According to DFT-r2SCAN, Cs₂CaH₄ in I4/mmm has a D_calc of 3.15 g/cm³, an energy relative to the most stable decomposition products of -10 meV per atom and a cohesion energy of 2.28 eV atom⁻¹.

According to DFT-r2SCAN, KBiS2 in R-3m has a D_calc of 4.75 g/cm³, an energy relative to the most stable decomposition products of -68 meV per atom and a cohesion energy of 3.19 eV atom⁻¹.

At the r²SCAN+rVV10 level, Rh₂Sb in Fm-3m shows a D_calc of 10.18 g/cm³, an energy relative to the most stable decomposition products of 25 meV per atom, a cohesion energy of 5.13 eV atom⁻¹ and a density of states at the Fermi energy of 0.40 per eV per atom.

According to DFT-PBE, MgF₂ in P4₂/mmc has a D_calc of 0.90 g/cm³, an energy relative to the most stable decomposition products of 210 meV per atom and a cohesion energy of 4.58 eV atom⁻¹. Experimentally, MgF2 (P42/mnm) has a cohesive energy of 4.91 eV per atom (heats of formation). Experimentally, MgF2 (sellaite, P42/mnm) has a density of 3.148 g/cm³ (artificial material).

At the DFT-r2SCAN level, SrGaGe₂ in P-3m1 shows a D_calc of 5.23 g/cm³, a cohesion energy of 3.56 eV atom⁻¹ and a density of states at the Fermi energy of 0.13 per eV per atom.

According to r²SCAN+rVV10, NaBeAs in P63/mmc has a D_calc of 3.21 g/cm³, an energy relative to the most stable decomposition products of -115 meV per atom and a cohesion energy of 3.22 eV atom⁻¹. In experiments on NaBeAs (P63/mmc), the density is 3.16 g/cm³ (Ni2In type, directly measured density).

At the r²SCAN+D4 level, PBrCl₈ in Imm2 shows a D_calc of 2.00 g/cm³ and an energy relative to the most stable decomposition products of 57 meV per atom.

According to DFT-r2SCAN, TbNi₂Sn₂ in P4/nmm has a D_calc of 8.94 g/cm³ and a density of states at the Fermi energy of 0.542 per eV per atom.

According to r²SCAN+rVV10, Sr₂CuSbI₂ in R3m has a D_calc of 4.89 g/cm³, an energy relative to the most stable decomposition products of 50 meV per atom and a cohesion energy of 3.62 eV atom⁻¹.

According to DFT-r2SCAN, ThFe₃Co₂ in P6/mmm has a D_calc of 9.53 g/cm³, an energy relative to the most stable decomposition products of 120 meV per atom, a cohesion energy of 4.94 eV atom⁻¹ and a density of states at the Fermi energy of 0.71 per eV per atom.

At the DFT-r2SCAN level, ScAsO4 in P4/nbm shows a D_calc of 4.98 g/cm³ and an energy relative to the most stable decomposition products of 57 meV per atom.

At the DFT-r2SCAN level, VSiO3 in R-3 shows a D_calc of 4.66 g/cm³ and a cohesion energy of 6.21 eV atom⁻¹.

At the r²SCAN+U level, LiMnO2 in Imma shows a D_calc of 4.42 g/cm³, an energy relative to the most stable decomposition products of 63 meV per atom and a density of states at the Fermi energy of 0.22 per eV per atom. As measured, LiMnO2 (orthorhombic, Pmmn) has a density of 4.2 g/cm³.

At the DFT-r2SCAN level, In₃SbTe₂ in P-3m1 shows a D_calc of 6.80 g/cm³, an energy relative to the most stable decomposition products of 98 meV per atom, a cohesion energy of 2.69 eV atom⁻¹ and a density of states at the Fermi energy of 0.25 per eV per atom.

At the DFT-r2SCAN level, Mo2Ni3Ga8 in I-43d shows a D_calc of 7.59 g/cm³, an energy relative to the most stable decomposition products of 60 meV per atom, a cohesion energy of 3.95 eV atom⁻¹ and a density of states at the Fermi energy of 0.24 per eV per atom.

According to r²SCAN+U, Pb₂TiVO₆ in I4mm has a D_calc of 7.50 g/cm³ and an energy relative to the most stable decomposition products of 7 meV per atom.

According to DFT-r2SCAN, ErCu2P2 in P-3m1 has a D_calc of 7.18 g/cm³, an energy relative to the most stable decomposition products of -17 meV per atom and a density of states at the Fermi energy of 0.44 per eV per atom.

At the DFT-r2SCAN level, NiCoF₆ in R-3 shows a D_calc of 4.45 g/cm³ and a cohesion energy of 3.88 eV atom⁻¹.

According to DFT-PBEsol, Na2SO4·H2O in Pmn21 has a D_calc of 2.31 g/cm³.

According to r²SCAN+D4, NbSeBr in R3m has a D_calc of 5.81 g/cm³ and an energy relative to the most stable decomposition products of 5 meV per atom.

At the DFT-r2SCAN level, YTi₆Rh₃ in Cmcm shows a D_calc of 6.64 g/cm³, an energy relative to the most stable decomposition products of 28 meV per atom, a cohesion energy of 5.43 eV atom⁻¹ and a density of states at the Fermi energy of 0.77 per eV per atom.

At the DFT-r2SCAN level, KLaMn₄As₄ in P4/mmm shows a D_calc of 5.25 g/cm³, an energy relative to the most stable decomposition products of 8 meV per atom, a cohesion energy of 3.73 eV atom⁻¹ and a density of states at the Fermi energy of 0.14 per eV per atom.

At the DFT-r2SCAN level, D023 TiAl₃ in I4/mmm shows a D_calc of 3.44 g/cm³, an energy relative to the most stable decomposition products of -69 meV per atom, a cohesion energy of 4.31 eV atom⁻¹ and a density of states at the Fermi energy of 0.32 per eV per atom. In experiments on TiAl3 (tetragonal, I4/mmm), the density is 3.37 g/cm³.

At the DFT-r2SCAN level, AgSnSeI in P3m1 shows a D_calc of 5.76 g/cm³, an energy relative to the most stable decomposition products of 81 meV per atom and a cohesion energy of 2.78 eV atom⁻¹.